Simulation summary

Crystal  Space group  Functional  Remark  Result
Ge1 Hf1 O4  P-42$_{1}$m  BLYP  -  conventional cell volume 138.9 Å³; number of atoms in the cell 12
La1 S1 Sb1 Zn1  R-3m  PBEsol  -  conventional cell volume (hexagonal axes) 622.9 Å³; number of formula units Z 6
F6 La1 W1  Fm-3m  OFR2  -  conventional cell volume 657.7 Å³; number of formula units Z 4
skutterudite CoSb$_{3}$  -  r2SCAN-L  -  conventional cell volume (32 atoms) 756.2 Å³; volume per atom 23.63 Å³
C2 Cr3 Ga1  P6$_{3}$/mmc  HISS  doubtful  conventional cell volume (Z = 2) 137.0 Å³
Ba1 Ca4 O5  C2/m  vdW-DF-cx  -  conventional cell volume 304.5 Å³; number of atoms in the cell 20
Ge1 O1  Cmce  r2SCAN+rVV10  -  conventional cell volume (16 atoms) 233.7 Å³
Cs2NaMnF6  I4/mmm  r2SCAN+U  -  conventional cell volume 332.4 Å³; number of atoms in the cell 20
Cs3 I9 Sb2  P-3m1  PBE  -  conventional cell volume (14 atoms) 691.9 Å³
WNF  P63mc  r2SCAN+rVV10  -  conventional cell volume (6 atoms) 72.54 Å³; volume per atom 12.09 Å³
Hf3 Mo1 Ru2  P4/mmm  HSE12s  -  conventional cell volume (Z = 1) 103.3 Å³
As1 Ca1 Pt2  I-42d  PBEsol  -  conventional cell volume 393.6 Å³; number of formula units Z 4; volume per atom 24.60 Å³